DFT results

Calculations on Pb2Zr3O8 (#12) (+0.5% biaxial strain in the (010) plane) with PET-MAD-S 1.6 (machine-learned potential) yield a volume of 16 Å³ per atom.